{"compound": "TaCo2Al3", "space_group": "P4/mmm", "method": "DFT-r2SCAN", "bulk modulus [GPa]": 185}
{"compound": "AlAs3Ga3Sb", "space_group": "P3m1", "method": "PET-OMat-S (machine-learned potential)", "bulk modulus [GPa]": 54}
{"compound": "calcium hafnium platinum germanide Ca2HfPt4Ge3", "space_group": "P-4m2", "method": "DFT-r2SCAN", "bulk modulus [GPa]": 121}
{"compound": "zirconium platinum phosphide Zr3PtP", "space_group": "Cmcm", "method": "DFT-r2SCAN", "bulk modulus [GPa]": 137}
{"compound": "C10H11CdNO8", "space_group": "P-1", "method": "r²SCAN+rVV10", "bulk modulus [GPa]": 27}
{"compound": "Zr2CrFe3", "space_group": "Amm2", "method": "DFT-r2SCAN", "bulk modulus [GPa]": 119}
{"compound": "cubic KO3Ta", "method": "DFT-r2SCAN", "bulk modulus [GPa]": 209, "lab value": "bulk modulus = 230 GPa"}
{"compound": "Sc-Zn-Sn compound Sc3Zn4Sn2", "space_group": "P-62m", "method": "MACE-MPA-0 (machine-learned potential)", "bulk modulus [GPa]": 75}
{"compound": "Sr-Ir-Zn-Ga compound SrIrZn2Ga", "space_group": "P4/mmm", "method": "DFT-r2SCAN", "bulk modulus [GPa]": 84}
{"compound": "gadolinium aluminum oxide Gd4Al4O11", "space_group": "P1", "method": "DFT-r2SCAN", "bulk modulus [GPa]": 179}
{"compound": "AgAs2KSe6Zn2", "space_group": "I222", "method": "DFT-r2SCAN", "bulk modulus [GPa]": 29}
{"compound": "LaMgO6SrTa", "space_group": "Pc", "method": "DFT-r2SCAN", "bulk modulus [GPa]": 149}
{"compound": "Ba2SnGeN", "space_group": "P21/m", "method": "r²SCAN+rVV10", "bulk modulus [GPa]": 43}
{"compound": "O12Pr2Te3", "space_group": "P-3m1", "method": "DFT-r2SCAN", "bulk modulus [GPa]": 113}
{"compound": "lithium protactinium oxide LiPa3O8", "space_group": "I4/mmm", "method": "DFT-r2SCAN", "bulk modulus [GPa]": 192}
{"compound": "Zr-Mo-Mn compound Zr3MoMn8", "space_group": "P1", "method": "DFT-r2SCAN", "bulk modulus [GPa]": 88}